First-principles data

Q: What does HISS give for OsS2Cl12 (C2/m) (remark: doubtful: the result may have an error that comes from the set-up or the analysis)?
A: The largest single-site spin moment (m_max) is 1.476 Bohr magnetons.

Task: estimate the DFT-r2SCAN result for MgTaN2 (I41/amd).
Answer: average on-site harmonic force constant for magnesium 187 N/m, average on-site harmonic force constant for tantalum 255 N/m and average on-site harmonic force constant for nitrogen 240 N/m

Task: estimate the DFT-r2SCAN result for Au2InGa2 (P63/mmc).
Answer: average phonon frequency of the Au atoms 87 cm-1, average phonon frequency of the In atoms 106 cm-1 and average phonon frequency of the Ga atoms 136 cm-1

Task: estimate the Boltzmann equation in r2SCAN result for SrMo2O7 (P21/c) (temperature: 300).
Answer: lattice thermal conductivity (κxx + κyy + κzz)/3 at 300 K in r2SCAN 0.77 W/m·K, 300 K lattice thermal conductivity (LTC) in the lowest-κ direction from r2SCAN Boltzmann transport calculations 0.63 W/m·K, κL,max/κL,min at 300 K (r2SCAN, BTE) 1.45, average relative linewidth ⟨Γ/ω⟩ at 300 K from the r2SCAN phonon Boltzmann equation 6.99 % and off-diagonal fraction κOD/κL at 300 K (BTE, r2SCAN) 54.14 %

Q: What does WC give for Ba2LaNbO6 (I4/m) (-1.6% uniaxial strain along [100])?
A: The calculated direct band gap is 3.186 eV.

Task: estimate the r2SCAN+rVV10 result for Ti2CO2 (C2/m).
Answer: maximum atomic magnetic moment μ_max 0.48 Bohr magnetons, saturation magnetic polarisation Js 0.02 T, abs(P(EF)) 1 % and ferromagnetic stabilization energy relative to the lowest competing magnetic order -8 meV per magnetic atom

Q: What does DFT-r2SCAN give for the erbium monosilicide/silicon(111) interface, with segregated P?
A: The interfacial energy is 0.57 J m⁻².

Task: estimate the MACE-MPA-0 (machine-learned potential) result for AuPd3Fe(001) surface (C2/c) (9.0 Å film).
Answer: γ_surf 1.2 J m⁻²

Task: estimate the DFT-r2SCAN result for HfTi2Ag (P4/mmm).
Answer: calculated VBM–CBM gap 0.0 eV

Q: What does r2SCAN+rVV10 give for NbTeSe4 (C2/c)?
A: The shortest Se–Se distance is 2.58 Å, the NN Nb–Se separation is 2.62 Å and the NN Te–Se separation is 2.83 Å.

Q: What does DFT-PBEsol give for AlCuSiSe4 (I-4)?
A: The calculated VBM–CBM gap is 1.9 eV.

Task: estimate the DFT-HSE06 result for ZnCdS2 (P-4m2).
Answer: high-frequency dielectric constant ε∞ 5.18, refr. index 2.28, Δn 0.020, reflectance R (hν < Eg) 0.152 and electronic polarizability αe 12.4 Å³ per formula unit